DFT results

According to DFT (r2SCAN), YScO₃ [Ibca] has a vibrational entropy at 50 K of 3.0 J/(mol K), a vibrational entropy at 100 K of 16.5 J/(mol K), a vibrational entropy at 200 K of 55.0 J/(mol K), a vibrational entropy at 298 K of 90.0 J/(mol K), a vibrational entropy at 600 K of 166.5 J/(mol K) and a vibrational entropy at 1000 K of 227.5 J/(mol K).
At the DFT (r2SCAN) level, V₄FeNi₁₅ [P4/mmm] shows a formation energy relative to the convex hull of 55 meV/atom, a cohesive energy of 4.81 eV atom⁻¹, an electronic density of states at the Fermi level N(EF) of 0.86 per eV per atom, a γ_band of 40.6 mJ/(mol K²) and a density of 8.65 g/cc.
At the r2SCAN+rVV10 level, Ag3SbSe2S2 [C2] shows a vibrational entropy at 50 K of 74.4 J/(mol K), a vibrational entropy at 100 K of 154.4 J/(mol K), a vibrational entropy at 200 K of 267.2 J/(mol K), a vibrational entropy at 298 K of 340.8 J/(mol K), a vibrational entropy at 600 K of 476.8 J/(mol K) and a vibrational entropy at 1000 K of 577.6 J/(mol K).
At the DFT (r2SCAN) level, TaPt₅ [Cmmm] shows a formation energy relative to the convex hull of 9 meV/atom, a cohesive energy of 6.63 eV atom⁻¹, an electronic density of states at the Fermi level N(EF) of 0.68 per eV per atom, a γ_band of 9.60 mJ/(mol K²), a density of 20.58 g/cc and a SOC-corrected formation energy of -0.545 eV atom⁻¹.